According to r2SCAN+rVV10, Si2Se3S in C2 has a total magnetic moment of 0.00 μB/formula unit.